## CaCoGe2O6 (C2/c), at 600 K
r2SCAN+U results
frequency below which phonons contribute 50% of κL: 69 cm^-1
frequency below which phonons contribute 90% of κL: 220 cm^-1

## AgGa4Al5 (C2/m)
DFT-r2SCAN results
N(EF): 0.31 per eV per atom

## Ca2MgSnCl8 (P2/m)
DFT-HSE06 results
computed energy gap: 4.1 eV

## GeSb (Pmna)
DFT-PBEsol results
E_f: 0.2 eV per atom

## TlNO2 (P3121)
DFT-r2SCAN results
principal component of the electric field gradient at the thallium site: 1.62 ×10²¹ V/m²
η of the EFG at Tl: 0.79
principal component of the electric field gradient at the nitrogen site: -11.4 ×10²¹ V/m²
η of the EFG at N: 0.29
magnitude of CQ(N): 5.64 MHz
N NQR frequency ν_NQR (highest line): 4.64 MHz

## InSbSTe2 (Pm), two-dimensional (2D) nanosheet, 2-layer slab
vdW-DF results
remark: doubtful
surface ionization energy: 5.3 eV

## TiTaFeRu (P4mm)
DFT-r2SCAN results
bulk modulus B0: 210 GPa

## Tl3TaS4 (I-43m)
DFT-r2SCAN results
r2SCAN high-frequency relative permittivity: 6.11

## NiMn2(PO4)3 (C2)
r2SCAN+U results
electron density-of-states effective mass: 2.2 m₀
Nc at 300 K: 8.4e+19 per cm³
ΔE to next CB (same spin): 0.23 eV
effective mass of holes: 2.7 m₀
valence band DOS mass: 5.7 m₀
effective DOS Nv (T = 300 K): 3.4e+20 per cm³

## Rb2HgZrCl6 (R-3)
r2SCAN with spin–orbit coupling results
r2SCAN Eg w/ SOC: 2.52 eV

## high-temperature tetragonal La2NiO4, (101) surface, NiO termination above O and, on the other side, O termination above La
r2SCAN+U results
mean surface excess energy per unit area: 0.96 J/m^2
average of the principal surface stresses (mean of both faces, tension positive): 0.4 N/m

## Y3AgGa3Ge2 (P-62m)
DFT-r2SCAN results
unscreened plasma energy of the conduction electrons: 3.50 eV
minimum unscreened plasma energy over polarizations: 3.31 eV
energy of the lowest-lying plasmon: 14.56 eV
solar absorptance of an opaque sample: 42 %
T_lum (film thickness 10 nm): 18 %
energy width ΔE of the hyperbolic window: 0.00 eV

## BaV3O8 (P-1)
r2SCAN+U results
principal component of the electric field gradient at the barium site: 5.86 ×10²¹ V/m²
η of the EFG at Ba: 0.24
magnitude of CQ(Ba): 33.5 MHz
Ba NQR frequency ν_NQR (highest line): 16.9 MHz

## CuNb2S4 (P3m1)
r2SCAN+rVV10 results
450 nm reflectance: 39 %
550 nm reflectance: 36 %
633 nm reflectance: 37 %
650 nm reflectance: 36 %

## BiSnSbO6 (P312), Al on Sn's site, in the growth that favours it most
r2SCAN with HSE06 band edges results
remark: further charges may be stable
formation energy in the +1 charge state with the Fermi level at the valence band maximum: 2.38 eV
formation energy in the 0 charge state with the Fermi level at the valence band maximum: 1.44 eV
formation energy in the -1 charge state with the Fermi level at the valence band maximum: 1.70 eV

## Sr3CaAu4 (Im-3m)
DFT-r2SCAN results
E_f: -0.8 eV per atom

## NbWMo3 (C2/m)
DFT-r2SCAN results
450 nm reflectance: 60 %
550 nm reflectance: 58 %
633 nm reflectance: 60 %
650 nm reflectance: 61 %

## V2O3 (P1)
r2SCAN+U shifted to the HSE06 gap results
refractive index n for 589 nm light polarised at 48° to the c axis: 2.44
refractive index at 589 nm in a direction 37° from the a axis: 2.47
refractive index for 589 nm light polarised at an angle of 10° to the b-axis: 2.70

## Y4SnSb2Se (P2/m)
r2SCAN+rVV10 results
principal component of the electric field gradient at the tin site: -2.22 ×10²¹ V/m²
η of the EFG at Sn: 0.83
principal component of the electric field gradient at the selenium site: 2.34 ×10²¹ V/m²
η of the EFG at Se: 0.96

## AlTaO4 (I41/a), T/K = 600
DFT-r2SCAN results
frequency below which phonons contribute 50% of κL: 80 cm^-1
frequency below which phonons contribute 90% of κL: 444 cm^-1

## Zr3N (P6322)
PET-OMat-S (machine-learned potential) results
E_f: -1.0 eV per atom

## Ho3Tm2S6 (C2/m)
DFT-r2SCAN results
theoretical density: 7.07 g/cc
energy above the lowest-energy combination of other phases: 2 meV/atom
density of states at the Fermi level: 0.34 per eV per atom

## Mg2Si2AsP3 (C2), Va_Si
DFT-HSE06 results
double donor level (2+/+) above Ev: 0.73 eV
double donor level (2+/+) below Ec: 1.20 eV
donor level (+/0) above Ev: 0.80 eV
donor level (+/0) below Ec: 1.13 eV
transition level (0/2−) above Ev: 1.91 eV
transition level (0/2−) below Ec: 0.02 eV

## Tl3Mn2SnF9 (P-3m1)
r2SCAN+U results
average volume per atom: 17 A^3/atom